Simulation summary

cubic Te₃MoO₁₂ [Im3̄m] / MACE-MPA-0 (machine-learned potential) / cell volume (Z = 2): 446.3 Å³ / volume per atom: 13.95 Å³
orthorhombic Pd₃SbTe [Pmc2₁] / r²SCAN / conventional cell volume: 214.4 Å³ / number of atoms in the cell: 10
monoclinic Ga₂InNAs₂ [Cm] / PBEsol / volume of the conventional unit cell: 236.7 Å³ / number of formula units Z: 2 / volume per atom: 19.72 Å³
trigonal Nb₃Si₅C₈ [P3m1] / PET-OMat-S (machine-learned potential) / cell volume: 191.6 Å³ / number of formula units Z: 1
orthorhombic Sm₂Cr₃Sn₄ [Cmce] / PBE / unit cell volume (36 atoms): 818.3 Å³
rhombohedral KSc₂NbO₆ [R3] / PBEsol / unit cell volume (hexagonal axes): 380.5 Å³ / number of atoms in the cell: 30
rhombohedral PtTe [R3̄m] / r²SCAN / unit cell volume (hexagonal axes): 283.4 Å³ / number of atoms in the cell: 12
Ca2ScPO6 [I4/m] / CHGNet 0.3.0+D3(BJ) (machine-learned potential) / unit-cell volume (20 atoms): 211.8 Å³ / volume per atom: 10.59 Å³